DFT results

Q: What does DFT-r2SCAN give for half-Heusler LiAlGe?
A: The bulk modulus is 62 GPa.